KZn13 (space group Fm-3c) by r²SCAN → conventional cell volume 1792 Å³, number of atoms in the cell 112, volume per atom 16.00 Å³
TaNbO5 (space group Pmc2_1, No. 26) by GGA-PBE → conventional cell volume (14 atoms) 248.4 Å³
ScTi2Al4 (space group I4/mmm, No. 139) by GGA-PBEsol → conventional cell volume (Z = 2) 240.5 Å³
Sc2InGaN4 (space group R-3m, No. 166) by PET-OMAD-S (machine-learned potential) → conventional cell volume (hexagonal axes) 265.4 Å³, number of formula units Z 3, volume per atom 11.06 Å³